Computed values

- indium gallium selenide In3GaSe4 (P3m1, #156), ε_[11-20] = +2%, uniaxial: PBE+D3(BJ) calculated smallest direct gap 0.193 eV